DFT results

Within r2SCAN+rVV10, KRe3O2N4 [Amm2] is found to have a conventional cell volume of 280.8 Å³ and a number of formula units Z of 2.
Ca₃Ga₂As₄ [C2/c, No. 15] was studied in vdW-DF3-opt2, where its cell volume V equals 866.7 Å³, its number of formula units Z equals 4 and its volume per atom equals 24.08 Å³.
Ba₂HfPbO₆ [P4/mmm, No. 123] was studied in SevenNet-0 (machine-learned potential), where its cell volume (10 atoms) equals 156.3 Å³.
MgYAu₂ [P4/mmm, No. 123] was studied in OFR2, where its conventional cell volume equals 79.54 Å³ and its number of atoms in the cell equals 4.
Within PET-OMAD-S (machine-learned potential), Ba₄S₃O [Pm3̄m, No. 221] is found to have a unit-cell volume (Z = 1) of 237.7 Å³ and a volume per atom of 29.71 Å³.
Within DFT-r2SCAN, CoRuSb₄ [C2/m, No. 12] is found to have a unit-cell volume of 498.5 Å³ and a number of atoms in the cell of 24.
Within r2SCAN+U, SrCo(AsO₄)(OH) [P2₁2₁2₁, No. 19] is found to have a conventional cell volume (36 atoms) of 425.2 Å³.
Within optB88-vdW, V₂NP [P6₃/mmc, No. 194] is found to have a unit-cell volume of 89.15 Å³ and a number of atoms in the cell of 8.